Simulation summary

With HSEsol, we obtain for a (100)-oriented Li4CuNCl2 surface (Immm, #71) (3.6 Å thick film) a surface electron affinity (EA) of 2.27 eV.